Calculated properties

crystal  space group  theory  result
MnAlF5  Immm, orthorhombic  r²SCAN+U  effective mass of electrons along the crystallographic a axis 0.62 mₑ; me* along b 0.64 mₑ; effective electron mass in the c direction 0.72 mₑ
Li2Mn3GeO8  C2/m, monoclinic  r²SCAN+U  electron effective mass me* at 14° to [10−1] 0.79 mₑ; electron effective mass me* at 23° to [101] 1.3 mₑ; me* along b 1.5 mₑ